{"formula": "A15 Nb3Ga", "sg": "Pm-3n", "xc": "BLYP", "volume of the conventional unit cell (8 atoms) [Å³]": 145.4}